Ti₂Ag₃ [P4/nmm] was studied in revTPSS (remark: doubtful: it includes the strain energy of another functional's geometry), where its energy of formation equals 0.0 eV per atom.